crystal, space group, case, theory, remark, result
cubic Sr2NF, No. 227, missing Sr atom (v_Sr), r2SCAN with HSE06 band edges, -, unpaired-electron count n_unp at a net charge of +4 0.00; unpaired-electron count n_unp at a net charge of +3 1; unpaired-electron count n_unp at a net charge of +2 2; unpaired-electron count n_unp at a net charge of +1 1; unpaired-electron count n_unp at a net charge of -1 1; unpaired-electron count n_unp at a net charge of -2 0.00
orthorhombic TlLaGeSe4, No. 61, "N atom occupying a Se lattice site (N_Se), multiplicity 8, Wyckoff letter c, fractional position 0.09, 0.66, 0.7", r2SCAN+rVV10 with HSE06 band edges, -, unpaired-electron count n_unp at a net charge of +1 0.00; unpaired-electron count n_unp at a net charge of 0 1; unpaired-electron count n_unp at a net charge of -1 0.00
tetragonal ordered Sn0.5Ge0.5O2, No. 109, missing Sn atom (v_Sn), r2SCAN with HSE06 band edges, -, unpaired-electron count n_unp at a net charge of +1 1; unpaired-electron count n_unp at a net charge of 0 0.00; unpaired-electron count n_unp at a net charge of -3 1; unpaired-electron count n_unp at a net charge of -4 0.00
monoclinic S2I2O11, No. 14, "Cl atom occupying an O lattice site (Cl_O), 4e Wyckoff site, (x, y, z) = (0.08, 0.67, 0.68)", r2SCAN+rVV10 with HSE06 band edges, -, unpaired-electron count n_unp at a net charge of +1 0.00; unpaired-electron count n_unp at a net charge of 0 1; unpaired-electron count n_unp at a net charge of -1 0.00
tetragonal BeZnSi2As4, No. 82, "missing Si atom (v_Si), 2b site (0, 0, 0.5)", r2SCAN with HSE06 band edges, further charges may be stable, unpaired-electron count n_unp at a net charge of +2 0.00; unpaired-electron count n_unp at a net charge of +1 1; unpaired-electron count n_unp at a net charge of 0 0.00; unpaired-electron count n_unp at a net charge of -2 2; unpaired-electron count n_unp at a net charge of -3 1
tetragonal CaAg2O4, No. 88, H interstitial defect (H_i), r2SCAN with HSE06 band edges, further charges may be stable, unpaired-electron count n_unp at a net charge of +1 0.00; unpaired-electron count n_unp at a net charge of 0 1
cubic Y2O3, Ia-3, "Si on Y's site, site 24d at 0.28 0 0.25", r2SCAN with HSE06 band edges, -, unpaired-electron count n_unp at a net charge of +1 0.00; unpaired-electron count n_unp at a net charge of 0 1
orthorhombic Ba3Sb2O, No. 55, F atom occupying an O lattice site (F_O), r2SCAN+rVV10 with HSE06 band edges, further charges may be stable, unpaired-electron count n_unp at a net charge of +1 0.00; unpaired-electron count n_unp at a net charge of 0 1
chalcopyrite CuAlSe2, -, native Al interstitial (Al_i), r2SCAN with HSE06 band edges, -, unpaired-electron count n_unp at a net charge of +3 0.00; unpaired-electron count n_unp at a net charge of +2 1; unpaired-electron count n_unp at a net charge of +1 0.00; unpaired-electron count n_unp at a net charge of -1 0.00
β-AgAlO2, -, Mg atom occupying an Al lattice site (Mg_Al), r2SCAN with HSE06 band edges, further charges may be stable, unpaired-electron count n_unp at a net charge of 0 1; unpaired-electron count n_unp at a net charge of -1 0.00
PtOF2, Pca21, Cl on O's site, r2SCAN+rVV10 with HSE06 band edges, further charges may be stable, unpaired-electron count n_unp at a net charge of +1 0.00; unpaired-electron count n_unp at a net charge of 0 1
trigonal CaZn2As2, No. 164, Zn on the Ca site (Zn_Ca), r2SCAN with HSE06 band edges, -, unpaired-electron count n_unp at a net charge of 0 0.00; unpaired-electron count n_unp at a net charge of -1 1
orthorhombic CdBeS2, No. 33, In atom occupying a Cd lattice site (In_Cd), r2SCAN with HSE06 band edges, -, unpaired-electron count n_unp at a net charge of +1 0.00; unpaired-electron count n_unp at a net charge of 0 1; unpaired-electron count n_unp at a net charge of -1 0.00
monoclinic Ba5SrO6, No. 12, missing Sr atom (v_Sr), r2SCAN with HSE06 band edges, further charges may be stable, unpaired-electron count n_unp at a net charge of -1 1; unpaired-electron count n_unp at a net charge of -2 0.00
LiBO2, I-42d, interstitial O, r2SCAN with HSE06 band edges, -, unpaired-electron count n_unp at a net charge of +1 1; unpaired-electron count n_unp at a net charge of 0 0.00; unpaired-electron count n_unp at a net charge of -2 0.00
monoclinic Rb2Bi2(SeO3)3F2, No. 8, "Rb on the Bi site (Rb_Bi), crystallographic site 2a located at 0.71, 0, 0.18", r2SCAN with HSE06 band edges, further charges may be stable, unpaired-electron count n_unp at a net charge of -1 1; unpaired-electron count n_unp at a net charge of -2 0.00